Calculated properties

Formula	Symmetry	Functional	K_0 [GPa]
Ca2HfTaN4	P2/m	GGA-PBEsol	197